Within r²SCAN+rVV10, MgCs<sub>2</sub>Br<sub>4</sub> (Pnma) is found to have a unit cell volume (28 atoms) of 1070 Å³.
Within rev-vdW-DF2, InZnHf<sub>2</sub> (P4/mmm) is found to have a unit cell volume of 78.88 Å³ and a number of formula units Z of 1.
Within PBEsol, Hg<sub>3</sub>CdY<sub>4</sub> (Im-3m) is found to have a volume of the conventional unit cell of 395.6 Å³, a number of formula units Z of 2 and a volume per atom of 24.73 Å³.
Within revPBE, C15 NbCo2 (Fd-3m) is found to have a cell volume (Z = 8) of 309.4 Å³.
Within PBE, SnCO<sub>4</sub> (I-4) is found to have a conventional cell volume (Z = 2) of 157.7 Å³.
YRbF<sub>4</sub> (R-3m) was studied in PBE, where its conventional cell volume (hexagonal axes, 18 atoms) equals 317.9 Å³.
CsK2I3 (P-3m1) was studied in r2SCAN, where its volume of the conventional unit cell equals 294.1 Å³, its number of formula units Z equals 1 and its volume per atom equals 49.02 Å³.
Within r²SCAN+rVV10, C9H5AsS2 (P21/c) is found to have a unit cell volume of 851.4 Å³ and a number of atoms in the cell of 68.
RuNbN2 (P2/m) was studied in PET-OMat-S (machine-learned potential), where its unit-cell volume equals 124.6 Å³, its number of formula units Z equals 3 and its volume per atom equals 10.39 Å³.
K<sub>2</sub>TeS<sub>2</sub> (Cmc2<sub>1</sub>) was studied in r2SCAN, where its conventional cell volume equals 590.6 Å³ and its number of atoms in the cell equals 20.
Ho3Ni6Si2 (Im-3m) was studied in PBE, where its unit cell volume (Z = 4) equals 666.2 Å³.
ZnMg<sub>2</sub>O<sub>3</sub> (I4/mmm) was studied in PBEsol, where its unit cell volume (12 atoms) equals 113.8 Å³.